DFT results

* BaSi contact to Ge(111): r2SCAN interface energy per unit area -0.337 J m⁻²
* La2YSb3 (Immm): r2SCAN+rVV10 DOS(E_F) (with SOC) 0.11 per eV per atom
* Ba2SnTeSe5 (Cmc21): r2SCAN+rVV10 DOS(E_F) (with SOC) 0.12 per eV per atom
* ZrPt2Se6 (P-3m1): LDA electronic density of states near the Fermi level (within about 0.2 eV) 0.134 states/eV per atom
* Mg6SnO8 (Fm-3m), Cl at the O position, at (0.24, 0, 0), Wyckoff 24e, for the growth condition that minimizes the defect's E_f: r2SCAN with HSE06 band edges (remark: further charges may be stable; The perfect crystal gains by a distortion that a defect or a carrier set off in another calculation, so it is probably unstable at 0 K, and these numbers are for the undistorted form) energy of formation for net charge +1 with the electron chemical potential at the VBM -1.22 eV, energy of formation for net charge -1 with the electron chemical potential at the VBM 8.91 eV
* C6H8AgIN2 (P-1): r2SCAN+rVV10 C11 19.6 GPa, C12 10.5 GPa, C13 12.8 GPa, C22 13.4 GPa, C23 11.5 GPa, C33 21.7 GPa
* Ba2InPbP(010) slab (P21/m), 4.7 Å thick film: PBEsol CBM depth below vacuum 2.3 eV
* Rb2Lu2(Te4O10)(TeO3)2 (P-1): r2SCAN distance to the convex hull 0.0 meV per atom, cohesive energy 4.46 eV per atom, ρ_calc 5.33 g/cm³, E_form (SOC) -1.782 eV per atom
* ScTi4S8 (R-3m): r2SCAN V_zz at the Sc nucleus 0.28 ×10²¹ V/m², scandium electric field gradient (EFG) asymmetry parameter 0.00, modulus of the scandium nuclear quadrupole coupling e²Qq/h 1.48 MHz, highest-frequency Sc NQR line 0.318 MHz
* MgZn2(AsO4)2 (P21/c), N on O's site, site 4e at 0.21 0.57 0.14: HSE06 (remark: further charges may be stable) transition level ε(0/1−) measured from the VBM 2.77 eV, transition level ε(0/1−) measured down from the CBM 2.12 eV
* Pb2B2O5 (P1): r2SCAN (remark: signs depend on the cell's orientation) second-harmonic generation coefficient d33 -3.58 pm/V, second-harmonic generation coefficient d31 2.40 pm/V, second-harmonic generation coefficient d13 2.37 pm/V, second-harmonic generation coefficient d14 1.75 pm/V, second-harmonic generation coefficient d12 -1.34 pm/V, second-harmonic generation coefficient d16 1.22 pm/V
* B20 RuGe (P213): PBEsol (remark: without LO-TO splitting) highest optical phonon frequency at Γ 301 1/cm